{"formula": "BaNb2WSe6", "sg": "P-6", "case": "gap: own, wavelength: 589, thickness: 500", "xc": "r2SCAN meta-GGA", "birefringence (λ = 589 nm)": 1.475}
{"formula": "tetragonal SnCs₂I₄", "sg": "I4/mmm", "xc": "an independent-particle absorption spectrum (r2SCAN+rVV10, shifted to HSE06's gap)", "birefringence (λ = 589 nm)": 0.357, "n(589 nm)": 2.42, "calculated absorption onset offset E_onset − E_g [eV]": 0.00}
{"formula": "MgInF3", "sg": "Pm-3m", "xc": "an independent-particle absorption spectrum (r2SCAN, shifted to HSE06's gap)", "birefringence (λ = 589 nm)": 0.000, "n(589 nm)": 1.95, "calculated absorption onset offset E_onset − E_g [eV]": 0.37}
{"formula": "trigonal In₂HgSe₂", "sg": "P-3m1", "xc": "an independent-particle absorption spectrum (r2SCAN+rVV10, shifted to HSE06's gap)", "birefringence (λ = 589 nm)": 0.137, "n(589 nm)": 3.35, "calculated absorption onset offset E_onset − E_g [eV]": 0.06}
{"formula": "RhSbTe", "sg": "P213", "case": "gap: own, wavelength: 589, thickness: 500", "xc": "r2SCAN meta-GGA", "birefringence (λ = 589 nm)": 0.000}
{"formula": "orthorhombic TaCaNaSe₂S₂", "sg": "Pnma", "xc": "an independent-particle absorption spectrum (r2SCAN+rVV10, shifted to HSE06's gap)", "birefringence (λ = 589 nm)": 0.017, "n(589 nm)": 2.39, "calculated absorption onset offset E_onset − E_g [eV]": 0.11}
{"formula": "rhombohedral Ga₂MgSe₂S₂", "sg": "R-3m", "xc": "an independent-particle absorption spectrum (r2SCAN+rVV10, shifted to HSE06's gap)", "birefringence (λ = 589 nm)": 0.267, "n(589 nm)": 2.59, "calculated absorption onset offset E_onset − E_g [eV]": 1.32}
{"formula": "hexagonal ZnKAs", "sg": "P6₃/mmc", "xc": "an independent-particle absorption spectrum (r2SCAN+rVV10, shifted to HSE06's gap)", "birefringence (λ = 589 nm)": 0.978, "n(589 nm)": 3.06, "calculated absorption onset offset E_onset − E_g [eV]": 0.02}